CrBiO$_{3}$ [#161] was studied in DFT-PBEsol (remark: not the ground state), where its total spin moment per formula unit equals 3.0 μB.